Calculated properties

Compound, Symmetry, Functional, Result
perovskite KCoF3, Pm-3m, BLYP, volume of the conventional unit cell (Z = 1) 71.70 Å³
triclinic Ga6As3PN2, P1, PET-OMat-S (machine-learned potential), volume of the conventional unit cell 221.1 Å³; number of atoms in the cell 12; volume per atom 18.42 Å³
In3Al3P3Sb2As, Aem2, PET-MAD-S 1.6 (machine-learned potential), volume of the conventional unit cell (48 atoms) 1243 Å³
FePd2Au, P4/mmm, r2SCAN meta-GGA, volume of the conventional unit cell (Z = 1) 60.44 Å³; volume per atom 15.11 Å³
cubic Au6InO8, Fm-3m, MACE-MPA-0 (machine-learned potential), volume of the conventional unit cell (60 atoms) 1020 Å³
cubic YAuAgMg, F-43m, WC, volume of the conventional unit cell (Z = 4) 322.7 Å³
tetragonal PtNi2Al3, P4/mmm, vdW-DF, volume of the conventional unit cell (6 atoms) 81.46 Å³
orthorhombic ScPS, Pnma, r2SCAN meta-GGA, volume of the conventional unit cell 201.8 Å³; number of formula units Z 4
rhombohedral Pb2SnTiO6, R3m, DFT (PBE), "volume of the conventional unit cell (hexagonal axes, Z = 3) 405.5 Å³; volume per atom 13.52 Å³"
orthorhombic HfGaGe, Imma, HISS, volume of the conventional unit cell (12 atoms) 210.5 Å³
B3 MgSe, -, SCAN, volume of the conventional unit cell 208.1 Å³; number of atoms in the cell 8; volume per atom 26.01 Å³
NpN, Fm-3m, DFT (PBEsol), volume of the conventional unit cell 110.3 Å³; number of formula units Z 4